| Crystal | Symmetry | Case | Method | Remark | Result |
|---|---|---|---|---|---|
| Tl3Cu2HgF9 | C2 | - | r2SCAN+U | - | net magnetization 0.0 Bohr magnetons per atom |
| TeF4 | P212121 | - | r2SCAN+rVV10 | - | nearest-neighbour Te–F distance 1.85 Å |
| F-43m ScNiSb(110) covered by P-4m2 Si3Ge(112) [diamond structure (110)] | - | - | r2SCAN+rVV10 | - | work of separation per unit area 2.16 J/m2; closest atomic contact across the interface 2.27 Å |
| a-SiYZrOxNy (Si:Y:Zr = 53:24:23, O:N = 70:30) | - | - | r2SCAN+rVV10 | a learned potential made the glass; this method failed its lab check; its conductivities tend to be low | vibrational thermal conductivity at 100 K in the Allen–Feldman model 0.404 W/mK; vibrational thermal conductivity at 150 K in the Allen–Feldman model 0.560 W/mK; vibrational thermal conductivity at 200 K in the Allen–Feldman model 0.671 W/mK; vibrational thermal conductivity at 250 K in the Allen–Feldman model 0.750 W/mK; vibrational thermal conductivity at 400 K in the Allen–Feldman model 0.887 W/mK; vibrational thermal conductivity at 500 K in the Allen–Feldman model 0.935 W/mK |
| ZnNa2Br4 | No. 65 | -1% biaxial strain in the (001) plane | DFT-PBEsol | - | electron band mass 0.36 m0 |
| CaLa2Sn | P4/mmm | - | DFT-r2SCAN | - | interband ε2 at 3 eV 11; interband ε2 at 5 eV 7.6 |
| Y2Te3 | P21/m | - | r2SCAN+rVV10 | - | average Bader charge of Y 1.85 e; average Bader charge of Te -1.23 e |
| HoSeF | No. 62 | at 600 K | DFT-r2SCAN | - | phonon frequency below which 50% of the heat is carried for a grain size of 100 nm 52 cm^-1; phonon frequency below which 90% of the heat is carried for a grain size of 100 nm 141 cm^-1 |